Task: estimate the r²SCAN result for tetragonal In2Pd2Sr [I4/mmm].
Answer: density of states at the Fermi energy 0.41 per eV per atom

Q: What does GGA-PBEsol give for the point defect La_{Mo} in trigonal MoN [P3m1] (sublattice concentration 1/18)?
A: The energy of substitution is 1.29 eV.

Q: What does WC give for monoclinic As2NaO7Sc [C2]?
A: The volume per atom is 13.2 A^3/atom.

Task: estimate the r2SCAN+rVV10 result for Tl2TeBr6 [P4/mnc].
Answer: number of electrons in occupied 6s states per Tl atom 2.0, normalized first moment of the occupied Tl 6s projected density of states about the VBM -3.69 eV, number of electrons in occupied 6p states per Tl atom 0.7, number of electrons in occupied 5s states per Te atom 2.0, normalized first moment of the occupied Te 5s projected density of states about the VBM -10.81 eV and number of electrons in occupied 5p states per Te atom 2.8